DFT results

compound	space group	method	result
CoNiP4	P21/c	r2SCAN meta-GGA	volumetric mass density 5.02 g cm⁻³; E_coh 4.20 eV/atom; density of states at the Fermi energy 0.33 per eV per atom
BiScGeTe4	#160	r2SCAN+rVV10	volumetric mass density 6.48 g cm⁻³; ΔE vs. competing phases 45 meV/atom; E_coh 3.55 eV/atom
Hf2GeO6	#15	r2SCAN meta-GGA	volumetric mass density 9.21 g cm⁻³; ΔE vs. competing phases 81 meV/atom; E_coh 6.81 eV/atom
CaMg3Te4	#166	r2SCAN+rVV10	volumetric mass density 4.72 g cm⁻³; ΔE vs. competing phases 33 meV/atom; E_coh 3.43 eV/atom